First-principles data

DFT-PBEsol gives trigonal S1 Se2 Zn3 (P3m1, #156) a unit cell volume (Z = 1) of 127.3 Å³ and a volume per atom of 21.22 Å³.
PW91 gives orthorhombic As1 In3 P2 (Imm2, #44) a volume of the unit cell (12 atoms) of 334.3 Å³.
r2SCAN+rVV10 gives tetragonal Hg1 Se2 Ta14 Te2 (P-4m2, #115) a unit cell volume (Z = 1) of 401.8 Å³.
MACE-MPA-0 (machine-learned potential) gives rhombohedral Ca1 La2 O6 Pb1 (R-3, #148) a volume of the conventional unit cell (hexagonal axes) of 480.6 Å³, a number of formula units Z of 3 and a volume per atom of 16.02 Å³.
DFT-r2SCAN gives rhombohedral Cu2 Nb1 O6 V1 (R3, #146) a conventional cell volume (hexagonal axes, 30 atoms) of 317.5 Å³.
SevenNet-0 (machine-learned potential) predicts that tetragonal Bi1 La4 Sb1 (I4mm, #107) has a volume of the conventional unit cell (Z = 2) of 403.8 Å³.
r2SCAN+rVV10 predicts that hexagonal Ag1 Ba2 Cu1 Sb2 (P-6m2, #187) has a unit cell volume of 180.3 Å³ and a number of atoms in the cell of 6.
DFT-PBEsol gives rocksalt ScAs a unit cell volume (Z = 4) of 158.4 Å³.